{"formula": "monoclinic ordered Sc₀.₅In₀.₅N", "sg": "Cm, no. 8", "xc": "r²SCAN", "cell volume V [Å³]": 290.3, "number of atoms in the cell": 24, "volume per atom [Å³]": 12.10}
{"formula": "orthorhombic Ti₃CN₂", "sg": "Cmcm, no. 63", "xc": "r2SCAN+rVV10", "cell volume V [Å³]": 231.1, "number of formula units Z": 4}
{"formula": "monoclinic MoTe₂O₇", "sg": "P2₁/c, no. 14", "xc": "r²SCAN", "cell volume V [Å³]": 618.8, "number of formula units Z": 4}
{"formula": "monoclinic CaHgOBr₂", "sg": "P2₁/c, no. 14", "xc": "r2SCAN+rVV10", "cell volume V [Å³]": 481.0, "number of formula units Z": 4}
{"formula": "InSbTe2", "sg": "C2/m", "xc": "PBEsol", "cell volume V (Z = 4) [Å³]": 580.1}
{"formula": "NiTeO4", "sg": "P21/c", "xc": "r²SCAN", "cell volume V (12 atoms) [Å³]": 131.3, "volume per atom [Å³]": 10.94}
{"formula": "monoclinic Rb₂B₂Se₇", "sg": "C2/c, no. 15", "xc": "r2SCAN+rVV10", "cell volume V (Z = 4) [Å³]": 1209, "volume per atom [Å³]": 27.48}
{"formula": "orthorhombic Sr₅LaAg₆", "sg": "Immm, no. 71", "xc": "r²SCAN", "cell volume V (24 atoms) [Å³]": 700.1}
{"formula": "trigonal In₂Ti₉N₈", "sg": "P-3m1, no. 164", "xc": "PBEsol", "cell volume V (Z = 1) [Å³]": 208.2}
{"formula": "rhombohedral Sc₂ZnGeO₆", "sg": "R-3, no. 148", "xc": "HSE06", "cell volume V (hexagonal axes) [Å³]": 324.2, "number of formula units Z": 3}
{"formula": "tetragonal CoB (cobalt monoboride)", "sg": "I4₁/amd, no. 141", "xc": "r²SCAN", "cell volume V [Å³]": 122.3, "number of formula units Z": 8}
{"formula": "monoclinic SrCF", "sg": "C2/m, no. 12", "xc": "LDA", "cell volume V [Å³]": 199.2, "number of atoms in the cell": 12}
{"formula": "rhombohedral CoNi₃Si₄", "sg": "R3, no. 146", "xc": "PBE", "cell volume V (hexagonal axes, 24 atoms) [Å³]": 272.0}
{"formula": "W3CrN4", "sg": "P3m1", "xc": "PBE", "cell volume V [Å³]": 92.86, "number of formula units Z": 1}
{"formula": "orthorhombic IrFe₃Ru₅", "sg": "Imm2, no. 44", "xc": "PET-OMat-S (machine-learned potential)", "cell volume V (Z = 2) [Å³]": 229.8}
{"formula": "PtS", "sg": "P42/mmc", "xc": "r2SCAN+D4", "cell volume V [Å³]": 73.96, "number of atoms in the cell": 4}
{"formula": "rhombohedral MoPd₄", "sg": "R-3m, no. 166", "xc": "BEEF-vdW", "cell volume V (hexagonal axes, 15 atoms) [Å³]": 235.1, "volume per atom [Å³]": 15.68}
{"formula": "cubic BaPtSi", "sg": "P2₁3, no. 198", "xc": "PBE", "cell volume V [Å³]": 304.6, "number of atoms in the cell": 12, "volume per atom [Å³]": 25.39}
{"formula": "Ni2P", "sg": "P-62m", "xc": "SevenNet-0 (machine-learned potential)", "cell volume V [Å³]": 99.94, "number of atoms in the cell": 9}
{"formula": "trigonal PtGe (platinum monogermanide)", "sg": "P3m1, no. 156", "xc": "HSE06", "cell volume V [Å³]": 111.7, "number of formula units Z": 3, "volume per atom [Å³]": 18.62}
{"formula": "NdFeO3", "sg": "Pnma", "xc": "optB86b-vdW", "cell volume V (Z = 4) [Å³]": 237.0}
{"formula": "In4N3P", "sg": "P3m1", "xc": "PET-OMat-S (machine-learned potential)", "cell volume V (Z = 1) [Å³]": 146.8}
{"formula": "monoclinic K₃MnZr₂Te₆", "sg": "C2/m, no. 12", "xc": "r2SCAN+rVV10", "cell volume V [Å³]": 760.3, "number of atoms in the cell": 24, "volume per atom [Å³]": 31.68}
{"formula": "orthorhombic La₂Pt₂Mg", "sg": "Immm, no. 71", "xc": "HSE06", "cell volume V (Z = 2) [Å³]": 238.5, "volume per atom [Å³]": 23.85}
{"formula": "WRu3Si2", "sg": "P4/mmm", "xc": "r²SCAN", "cell volume V (Z = 1) [Å³]": 78.50}
{"formula": "HfTa3Nb2N6", "sg": "P3m1", "xc": "PBEsol", "cell volume V [Å³]": 127.6, "number of atoms in the cell": 12}
{"formula": "SrYPt2As2", "sg": "P63/mmc", "xc": "r²SCAN", "cell volume V (12 atoms) [Å³]": 264.0}
{"formula": "orthorhombic ordered Ba₀.₇₅Ca₀.₂₅S", "sg": "Pmma, no. 51", "xc": "r²SCAN", "cell volume V (16 atoms) [Å³]": 494.8}
{"formula": "monoclinic YScN₂", "sg": "C2/m, no. 12", "xc": "PET-OMat-S (machine-learned potential)", "cell volume V [Å³]": 210.8, "number of formula units Z": 4, "volume per atom [Å³]": 13.18}
{"formula": "rhombohedral RbPrS₂", "sg": "R-3m, no. 166", "xc": "r2SCAN+rVV10", "cell volume V (hexagonal axes, 12 atoms) [Å³]": 355.1}
{"formula": "orthorhombic Sr₅GeP₂", "sg": "Pnma, no. 62", "xc": "r²SCAN", "cell volume V (32 atoms) [Å³]": 1014}
{"formula": "trigonal LaIrCl", "sg": "P-3m1, no. 164", "xc": "r2SCAN+rVV10", "cell volume V [Å³]": 160.5, "number of atoms in the cell": 6, "volume per atom [Å³]": 26.75}